formula  symmetry  method  result
MgAl2O4 spinel  Fd-3m  r²SCAN  unit cell volume (Z = 8) 527.0 Å³; volume per atom 9.410 Å³
AgAu3La2  No. 25  r²SCAN  unit cell volume (Z = 1) 146.7 Å³
copper indium telluride (CuInTe2)  No. 12  PET-MAD-S 1.6 (machine-learned potential)  unit-cell volume (Z = 2) 198.3 Å³
Au2Nb5Zr  No. 115  OFR2  unit cell volume 143.1 Å³; number of formula units Z 1
PtRb5O2Se  No. 123  r2SCAN+rVV10  cell volume 281.9 Å³; number of atoms in the cell 9; volume per atom 31.32 Å³
CaMg2Ru  Cmcm  r²SCAN  cell volume V 353.4 Å³; number of atoms in the cell 16
ScTm3Na4Te8  No. 166  r2SCAN+rVV10  unit-cell volume (hexagonal axes) 1432 Å³; number of atoms in the cell 48
ScNi4In  Cmmm  optB86b-vdW  unit-cell volume (Z = 2) 172.4 Å³
gadolinium orthoferrite perovskite  -  HSEsol  volume of the unit cell (Z = 4) 223.8 Å³
MnAlZrO5  P21/c  r2SCAN+U  unit cell volume (32 atoms) 327.0 Å³
L12 scandium trialuminide  -  r²SCAN  cell volume 68.20 Å³; number of atoms in the cell 4
Ti5C3N  No. 160  r²SCAN  cell volume (hexagonal axes) 297.5 Å³; number of formula units Z 3
In2Ag  No. 225  LDA  unit cell volume (Z = 4) 269.8 Å³
GaPtNb2  No. 11  r²SCAN  unit cell volume 130.2 Å³; number of formula units Z 2; volume per atom 16.28 Å³
AlNbTiN  No. 187  LDA  volume of the conventional unit cell 105.9 Å³; number of formula units Z 2
ReIr3B2  I4/mmm  r²SCAN  unit cell volume 149.6 Å³; number of formula units Z 2; volume per atom 12.47 Å³